When orthorhombic Ta2NbCN2 [Amm2, No. 38] is calculated with PBEsol, the volume of the conventional unit cell is 137.4 Å³, the number of formula units Z is 2 and the volume per atom is 11.45 Å³.
We ran LDA on rhombohedral GeSi8C [R3m, No. 160] and found that its volume of the conventional unit cell (hexagonal axes, 30 atoms) is 534.0 Å³.
We ran r2SCAN+rVV10 on monoclinic LiBaGaN2 [P2_1/c, No. 14] and found that its unit-cell volume (20 atoms) is 290.4 Å³.
When monoclinic HfNbSe4 [P2/m, No. 10] is calculated with PBE+D3(BJ), the volume of the conventional unit cell (Z = 1) is 132.8 Å³ and the volume per atom is 22.13 Å³.
We ran rev-vdW-DF2 on tetragonal BSb [P4/nmm, No. 129] and found that its volume of the unit cell (Z = 2) is 72.69 Å³.
We ran r2SCAN on rhombohedral B2NAs [R3m, No. 160] and found that its unit cell volume (hexagonal axes) is 234.0 Å³ and its number of atoms in the cell is 24.
We ran r2SCAN on tetragonal CaCo4As2 [P4_2/mnm, No. 136] and found that its volume of the unit cell is 200.5 Å³ and its number of formula units Z is 2.
We ran r2SCAN+SOC on tetragonal CaZn2WAs4 [I-42m, No. 121] and found that its unit cell volume (16 atoms) is 405.7 Å³.
We ran PBEsol+U on cubic Ba2ReNiO6 [Fm-3m, No. 225] and found that its volume of the unit cell is 512.9 Å³, its number of atoms in the cell is 40 and its volume per atom is 12.82 Å³.
We ran MACE-MPA-0 (machine-learned potential) on In6O [R-3m] and found that its volume of the conventional unit cell (hexagonal axes) is 1375 Å³, its number of atoms in the cell is 42 and its volume per atom is 32.74 Å³.
When tetragonal CuCd2ScS4 [I-42m, No. 121] is calculated with PBE, the volume of the conventional unit cell (Z = 2) is 376.0 Å³ and the volume per atom is 23.50 Å³.
When hexagonal LaRhZn [P-62m, No. 189] is calculated with r2SCAN, the volume of the unit cell is 186.1 Å³ and the number of formula units Z is 3.
We ran r2SCAN on orthorhombic ScPd8Al2 [Immm, No. 71] and found that its cell volume is 337.3 Å³, its number of atoms in the cell is 22 and its volume per atom is 15.33 Å³.
We ran SevenNet-0 (machine-learned potential) on monoclinic Ba2Ag2ZrSe4S [Cm, No. 8] and found that its volume of the unit cell (Z = 2) is 542.5 Å³.
We ran r2SCAN on orthorhombic In3GaAs2Sb2 [Pmm2, No. 25] and found that its unit cell volume is 241.9 Å³ and its number of formula units Z is 1.
We ran PET-OMAD-S (machine-learned potential) on orthorhombic ScGe2NbO6 [Amm2, No. 38] and found that its unit cell volume is 267.4 Å³, its number of formula units Z is 2 and its volume per atom is 13.37 Å³.
We ran LDA on orthorhombic BaSrPb2O6 [Imm2, No. 44] and found that its conventional cell volume is 296.6 Å³ and its number of atoms in the cell is 20.
When cubic NiGaP [F-43m, No. 216] is calculated with LDA, the volume of the conventional unit cell (Z = 4) is 162.1 Å³.
We ran r2SCAN on tetragonal SmAsO4 [I4_1/a, No. 88] and found that its unit cell volume is 294.7 Å³ and its number of formula units Z is 4.
We ran r2SCAN+D3(BJ) on orthorhombic ZrSe5 [Cmcm, No. 63] and found that its unit cell volume is 630.1 Å³ and its number of atoms in the cell is 24.
We ran PBEsol on tetragonal VNiPd6 [P4/mmm, No. 123] and found that its volume of the unit cell (Z = 1) is 110.3 Å³.
When monoclinic ordered Hf0.75Ti0.25O2 [P2, No. 3] is calculated with r2SCANh, the volume of the conventional unit cell is 139.7 Å³ and the number of atoms in the cell is 12.
When triclinic Ag5F7 [P-1, No. 2] is calculated with r2SCAN, the conventional cell volume is 172.7 Å³ and the number of formula units Z is 1.
When rocksalt AlSb [Fm-3m, No. 225] is calculated with HSE06, the unit-cell volume is 185.8 Å³ and the number of formula units Z is 4.
When Tl2S [P-3m1] is calculated with r2SCAN+rVV10, the volume of the unit cell is 90.00 Å³ and the number of formula units Z is 1.
We ran r2SCAN on tetragonal Rh2Cd3AuZn6 [I4mm, No. 107] and found that its volume of the unit cell is 379.6 Å³, its number of atoms in the cell is 24 and its volume per atom is 15.82 Å³.
When hexagonal MgBeSi2C3 [P6_3/mmc, No. 194] is calculated with r2SCANh, the conventional cell volume (14 atoms) is 134.4 Å³.
We ran r2SCAN on tetragonal K2CoSiO4 [I-4, No. 82] and found that its unit cell volume is 228.8 Å³ and its number of atoms in the cell is 16.
When trigonal Mg2Hg2Se3Te [P3m1, No. 156] is calculated with vdW-DF3-opt1, the unit cell volume is 235.4 Å³ and the number of atoms in the cell is 8.
When trigonal PbGe2O6 [P-31m, No. 162] is calculated with r2SCAN, the volume of the unit cell is 97.11 Å³ and the number of atoms in the cell is 9.
When InAl3N3Sb [Cm] is calculated with PBEsol, the volume of the conventional unit cell is 251.0 Å³ and the number of atoms in the cell is 16.
When InHf3F15 [R-3c] is calculated with r2SCAN, the unit-cell volume (hexagonal axes) is 1396 Å³, the number of atoms in the cell is 114 and the volume per atom is 12.25 Å³.